Crystal & Symmetry & Functional & Result \\
\hline
Ge$_2$Ru & C2/m & PET-OMat-S (machine-learned potential) & unit cell volume 190.6 Å³; number of formula units Z 4 \\
Sr8BaLaZn2 & I4/mmm & r2SCAN meta-GGA & unit cell volume 1095 Å³; number of atoms in the cell 24 \\
hexagonal Li$_3$Sb & - & r2SCAN meta-GGA & unit cell volume 157.6 Å³; number of formula units Z 2; volume per atom 19.70 Å³ \\
Ge$_2$O$_6$Th & P$\bar{3}$1m & r2SCAN meta-GGA & unit cell volume (Z = 1) 107.4 Å³ \\